We ran PET-OMat-S+D3(BJ) (machine-learned potential) on a 2D sheet of indium sulphide in Cmc21 (2 layers) and found that its cleavage energy is 0.33 J/m2. We ran r2SCAN+rVV10 on tellurium(IV) oxide in Pmc21 and found that its mean electron mass is 0.97 m_e. We ran r2SCAN on Ti4GeC2P in P-6m2 and found that its elastic constant (C11) is 318 GPa, its elastic constant (C12) is 87.9 GPa, its elastic constant (C13) is 111 GPa, its elastic constant (C33) is 337 GPa and its elastic constant (C44) is 145 GPa. When Co3Zn2O8 in P63mc is calculated with r2SCAN+U, the distance to the next valence band of its spin is 0.00 eV. We ran r2SCAN on SnLa2O2S3 in Pnma and found that its electron mass (along b) is 0.58 m_e, its electron mass (along a) is 0.66 m_e and its electron mass (along c) is 0.73 m_e. When valence-band holes in lithium zinc orthophosphate in Pna21 is calculated with r2SCAN+SOC, the Seebeck coefficient at 600 K (doping 1e+18 per cm³) is 801 μV/K, the Seebeck coefficient at 600 K (doping 1e+19 per cm³) is 603 μV/K, the Seebeck coefficient at 600 K (doping 1e+20 per cm³) is 404 μV/K and the Seebeck coefficient at 600 K (doping 1e+21 per cm³) is 208 μV/K. We ran r2SCAN+U+rVV10 shifted to the HSE06 gap on TiI2Cl in Cmcm and found that its refractive index at long wavelengths is 2.22, its electronic permittivity is 4.93, its refractive index at 589 nm is 2.43, its birefringence at long wavelengths is 0.229, its birefringence at 589 nm is 0.343 and its onset of direct absorption at 1 per μm is 2.38 eV. We ran LDA on AlInSbBi in Pmm2 (-2.4% biaxial strain in the (010) plane) and found that its lowest optical phonon at the zone centre (negative if imaginary) is 25.66 cm⁻¹. We ran r2SCAN on GaMnCe3S7 in P63 (at 300 K) and found that its lattice thermal conductivity is 1.8 W/(m K), its isotopically pure lattice thermal conductivity is 1.8 W/(m K), its lattice thermal conductivity in 100 nm grains is 1.2 W/(m K), its lattice thermal diffusivity is 1.0 mm²/s, its isochoric heat capacity is 1.70 MJ/(m³ K) and its heat capacity weighted anharmonic linewidth percent of frequency is 2.7. We ran r2SCAN-L on AlGa2In2P5 in Imm2 and found that its hole mass (harmonic mean over directions) is 0.253 m_e. When GaS on Bi2Se3 is calculated with r2SCAN+rVV10 with HSE06 band edges (remark: this method failed a lab check: barrier for holes), the hole barrier from the lower sheet into the upper is 0.517 eV. We ran r2SCAN+U on Mo4Co5Na2O16Cl4 in P-1 and found that its mean electron mass is 5.20 m_e.